Formula & Space group & Theory & Result \\
\hline
Hf2TeS6 & C2/m & HSE06 & clamped-ion dielectric permittivity ε(∞) 8.46; refractive index 2.91; linear birefringence 1.111; sub-bandgap reflectance 0.239; high-frequency polarizability α$_∞$ 36.2 Å³ per formula unit \\
CdFe$_2$SiP & I4mm, no. 107 & MACE-MPA-0 (machine-learned potential) & formation enthalpy -0.2 eV atom⁻¹ \\
Tl2Ba2CaCu2O8 & I4/mmm & r2SCAN & net magnetization 0.0 Bohr magnetons per atom \\
(1 1 0)-oriented beta-Ta$_3$Ge surface & - & r2SCAN & work function Φ 3.7 eV \\